compound & symmetry & theory & result \\
\hline
tetragonal Hg$_{3}$Nb$_{3}$O$_{9}$Se & I$\bar{4}$2d & r2SCAN meta-GGA & unit cell volume 1812 Å³; number of formula units Z 8; volume per atom 14.16 Å³ \\
cubic In$_{7}$Ga$_{24}$TiN$_{32}$ (indium gallium titanium nitride) & P$\bar{4}$3m & r2SCANh & unit cell volume (Z = 1) 782.1 Å³ \\
SnSi3 & Imm2 & HSE06 hybrid DFT & unit cell volume 372.8 Å³; number of formula units Z 4 \\
cubic RuO$_{4}$ & - & rev-vdW-DF2 & unit cell volume (40 atoms) 611.3 Å³; volume per atom 15.28 Å³ \\
NaNbO3 & Pm-3m & MACE-MPA-0+D3(BJ) (machine-learned potential) & unit cell volume (Z = 1) 63.44 Å³ \\
monoclinic Ca$_{2}$TaMoO$_{6}$ (calcium tantalum molybdenum oxide) & P2$_{1}$/c & r2SCAN+U & unit cell volume 245.2 Å³; number of atoms in the cell 20 \\
orthorhombic intermetallic Mg$_{3}$Ir$_{2}$Cu & Cmmm & AM05 & unit cell volume (Z = 2) 176.3 Å³ \\
B2 PtAl & Pm$\bar{3}$m & SCAN & unit cell volume (2 atoms) 27.85 Å³ \\
Mg2ZnTe3 & P-3m1 & GGA-PBEsol & unit cell volume 148.8 Å³; number of formula units Z 1 \\
rhombohedral CdCl$_{2}$ (cadmium chloride) & R$\bar{3}$m & MACE-MPA-0+D3(BJ) (machine-learned potential) & unit cell volume (hexagonal axes, Z = 3) 222.7 Å³; volume per atom 24.74 Å³ \\
K4ZnO3 & P-1 & r2SCAN meta-GGA & unit cell volume (32 atoms) 610.9 Å³ \\
monoclinic Tl$_{2}$CrUSe$_{4}$ (thallium chromium uranium selenide) & P2/m & r2SCAN+rVV10 & unit cell volume 213.3 Å³; number of formula units Z 1 \\